Simulation summary

| compound | space group | theory | result |
|---|---|---|---|
| orthorhombic Mo3 V1 | #63 | r²SCAN | conventional cell volume 240.3 Å³; number of formula units Z 4; volume per atom 15.02 Å³ |
| beta-AlNi | - | GGA-PBEsol | conventional cell volume (Z = 1) 23.57 Å³; volume per atom 11.78 Å³ |
| tetragonal Cu2 Hg1 O4 Si1 | #121 | r²SCAN+rVV10 | conventional cell volume 189.9 Å³; number of formula units Z 2 |
| cubic Ge1 O4 Ti1 | #216 | r²SCAN | conventional cell volume (24 atoms) 543.8 Å³ |
| tetragonal Hf2 O8 Si1 Ti1 | #119 | r²SCAN | conventional cell volume (Z = 2) 273.0 Å³ |
| TiAl3-type VPd₃ | - | MEAM (force field) | conventional cell volume 116.1 Å³; number of formula units Z 2 |
| rhombohedral O6 Pd1 Pr2 Zn1 | #148 | GGA-PBEsol | conventional cell volume (hexagonal axes) 356.8 Å³; number of atoms in the cell 30; volume per atom 11.89 Å³ |
| orthorhombic Ca1 F3 Li1 | #63 | r²SCAN | conventional cell volume 217.2 Å³; number of formula units Z 4; volume per atom 10.86 Å³ |
| monoclinic C4 Hf2 Sc1 Ta1 | #10 | r²SCAN | conventional cell volume 96.45 Å³; number of atoms in the cell 8 |
| monoclinic Ni1 Si4 Ta3 | #6 | MACE-MPA-0 (machine-learned potential) | conventional cell volume 115.8 Å³; number of atoms in the cell 8; volume per atom 14.48 Å³ |
| monoclinic Cu2 S1 Si1 Te2 | #8 | GGA-PBEsol | conventional cell volume (12 atoms) 267.3 Å³ |
| NaCuH3 | Pm-3m | r²SCAN | conventional cell volume 41.50 Å³; number of formula units Z 1 |
| hexagonal Au2 Cs1 Sb1 | #180 | HSE | conventional cell volume 558.1 Å³; number of atoms in the cell 12; volume per atom 46.51 Å³ |
| LaPtTe | Pnma | GGA-PBE | conventional cell volume 350.9 Å³; number of formula units Z 4 |
| trigonal Al1 Li1 O2 | #152 | r²SCAN | conventional cell volume (12 atoms) 118.8 Å³; volume per atom 9.900 Å³ |
| Hf5CN4 | I4/m | GGA-PBE | conventional cell volume 236.8 Å³; number of formula units Z 2 |
| tetragonal Fe1 O6 Sb2 | #136 | GGA-PBEsol | conventional cell volume 208.4 Å³; number of formula units Z 2 |
| trigonal Cl6 Cs1 In1 Zn1 | #149 | optPBE-vdW | conventional cell volume 289.3 Å³; number of atoms in the cell 9; volume per atom 32.14 Å³ |
| hexagonal N2 Nb1 V1 | #187 | PET-OMat-S (machine-learned potential) | conventional cell volume (4 atoms) 39.63 Å³ |
| tetragonal Ni4 Pt5 Rh1 | #123 | r²SCAN | conventional cell volume (Z = 1) 134.3 Å³; volume per atom 13.43 Å³ |
| trigonal Co2 Te2 Y3 | #164 | r²SCAN+rVV10 | conventional cell volume 169.1 Å³; number of formula units Z 1; volume per atom 24.16 Å³ |
| Sc2In2Al3N7 | Cm | r²SCAN | conventional cell volume (Z = 2) 295.8 Å³ |
| tetragonal As8 Ca4 Cu5 Mn1 Ni2 | #121 | r²SCAN | conventional cell volume (Z = 2) 699.7 Å³ |
| rhombohedral Bi2 Li3 Na1 Pt2 | #160 | r²SCAN | conventional cell volume (hexagonal axes, 24 atoms) 434.4 Å³; volume per atom 18.10 Å³ |